Crystal & Space group & Method & Result \\
\hline
ordered Hf$_{0.5}$Zr$_{0.5}$O$_{2}$ & P2$_{1}$ & MACE-MPA-0+D3(BJ) (machine-learned potential) & volume of the conventional unit cell 142.0 Å³; number of atoms in the cell 12 \\
Ga$_{2}$Ir$_{3}$Y & P6/mmm & r2SCAN & volume of the conventional unit cell (Z = 1) 102.2 Å³ \\
MgCr5SeS7 & R3m & r2SCAN & volume of the conventional unit cell (hexagonal axes) 794.6 Å³; number of formula units Z 3; volume per atom 18.92 Å³ \\
PdBaO$_{3}$ & P6$_{3}$mc & r²SCAN+D3(BJ)-ATM+SOC & volume of the conventional unit cell 149.1 Å³; number of atoms in the cell 10 \\
In$_{2}$IrO$_{6}$ & P4$_{2}$/mnm & MACE-MPA-0 (machine-learned potential) & volume of the conventional unit cell (Z = 2) 230.2 Å³ \\
LiInO2 & R-3m & PBEsol & volume of the conventional unit cell (hexagonal axes) 130.6 Å³; number of atoms in the cell 12 \\
FeNiBeSi & P4/nmm & PBE & volume of the conventional unit cell (8 atoms) 79.04 Å³ \\
PbSnAu$_{4}$K$_{4}$ & C2 & r2SCAN & volume of the conventional unit cell (Z = 2) 604.0 Å³ \\